Bi$_2$FeScO$_6$ (bismuth iron scandium oxide) (P4/mmm, #123) by PBEsol+SOC -> largest orbital moment on one atom, in size 0.094 μB